Calculated properties

Calculations on TiAlGe (Cmcm) with r²SCAN yield a λ$_{ep}$⟨(ħω)²⟩ with the r²SCAN functional of 225 meV² and an electron-phonon-coupling-weighted log-average phonon energy of 23.4 meV. With r²SCAN, we obtain for Ta3Mo5 (Immm) a λ$_{ep}$⟨(ħω)²⟩ with the r²SCAN functional of 113 meV² and an electron-phonon-coupling-weighted log-average phonon energy of 20.5 meV.